{"formula": "cubic GaAs (110)/tetragonal Ga₂AsP (100) [zincblende (110)] stack, coincidence cell 3", "xc": "r2SCAN+rVV10 with dielectric-dependent hybrid r2SCAN band edges", "remark": "this method missed its lab check", "valence offset (film less substrate) [eV]": 0.16, "conduction offset (film less substrate) [eV]": -0.34}
{"formula": "Mg₄CdTe₅", "sg": "I4̄", "case": "Li-for-Mg substitution (Li(Mg))", "xc": "r2SCAN, against HSE06's band edges", "dopant acceptor level above the valence-band top [eV]": 0.65, "defect's deepest level, from the nearer band edge [eV]": 0.65}
{"formula": "cubic yttrium sesquioxide", "case": "C interstitial (Cᵢ)", "xc": "r2SCAN with HSE06 band edges", "transition level above valence band (-1/-2) [eV]": 4.57, "transition level below conduction band (-1/-2) [eV]": 1.08}
{"formula": "TlAc(PO₄)₂", "sg": "R3̄", "xc": "r2SCAN + SOC", "valence spin splitting [meV]": 0.00, "valence spin splitting coefficient α [eV Å]": 0.00, "conduction spin splitting [meV]": 0.00, "conduction spin splitting coefficient α [eV Å]": 0.00}